Simulation summary

We ran HSE on monoclinic La₂CuMnO₆ (C2/m, No. 12) and found that its calculated band gap is 2.62 eV.

We ran r²SCAN on orthorhombic ZrFeCo (Imma, No. 74) and found that its total magnetic moment per atom is 0.93 μB per atom.

When monoclinic Na₃ScNp₂Se₆ (C2/m, No. 12) is calculated with r²SCAN+rVV10, the effective density of states at the valence band edge at 300 K is 3.1e+19 per cm³, the energy offset ΔE to the next same-spin valence band is 0.00 eV and the E_VBM − E_VBM(opposite spin) is 1.65 eV.

We ran r²SCAN+rVV10 on trigonal Pd₂AuTe₆ (P-31m, No. 162) and found that its elastic constant C11 is 117 GPa, its elastic constant C12 is 44.9 GPa, its elastic constant C13 is 46.9 GPa, its elastic constant C33 is 82.2 GPa, its elastic constant C44 is 31.6 GPa and its elastic constant C15 is 19.5 GPa.

We ran rSCAN on trigonal Mn₂Hg₂SeTe₃ (P3m1, No. 156) (remark: not the ground state) and found that its D(E) averaged from about 0.2 eV below to about 0.2 eV above EF is 0.040 states/eV per atom, its spin polarization around the Fermi energy is 59.50 % and its maximum spin magnetic moment on a single atom is 4.441 Bohr magnetons.

When orthorhombic Sn₃O₄ (Pbam, No. 55) is calculated with r²SCAN, the wavenumber of the most intense infrared band is 352 1/cm, the integrated IR intensity (strongest peak) is 1853 km/mol, the total infrared intensity is 5368 km/mol and the highest longitudinal-optic (LO) polar mode frequency is 611 1/cm.

We ran r²SCAN on Y2Pd4Zn3 (Cmce) and found that its ωp is 2.65 eV, its square root of the mean-square Fermi velocity is 3.55 ×10⁵ m/s, its ρ0λ product is 26.8 ×10⁻¹⁶ Ω m², its minimum plasma frequency is 2.14 eV, its maximum plasma frequency is 3.04 eV and its ρλ product along the best axis is 22.1 ×10⁻¹⁶ Ω m².

We ran r²SCAN+rVV10 on monoclinic C₆H₄BrHgNO₂ (C2/c, No. 15) and found that its elastic constant C44 is 1.8 GPa, its elastic constant C55 is 7.8 GPa, its elastic constant C66 is 17.5 GPa, its elastic constant C15 is 0.3 GPa, its elastic constant C25 is -1.7 GPa and its elastic constant C35 is 6.3 GPa.

We ran r²SCAN on a (110) slab of monoclinic LaP₂ (Cc, No. 9) (a half-occupied layer of P termination above P and LaP, from the bulk band edges) and found that its surface EA is 3.63 eV.

We ran r²SCAN on the (010) surface of Si20BC18N (Pmm2) (remark: may be polar) and found that its surface energy γ is 2.77 J/m².

When CH2ClI (Pna21) is calculated with HSE06+D3(BJ), the me* is 1.27 m_0.

We ran r²SCAN+U on rhombohedral Tl₂NiRh₃F₁₂ (R-3m, No. 166) and found that its per-atom electron population of the occupied Tl(6s) states is 1.9, its occupied Tl 6s band centre relative to EF is -5.08 eV, its per-atom electron population of the occupied Tl(6p) states is 0.3, its occupied Tl 6p band centre relative to EF is -5.73 eV, its per-atom electron population of the occupied Ni(3d) states is 8.1 and its occupied Ni 3d band centre relative to EF is -4.39 eV.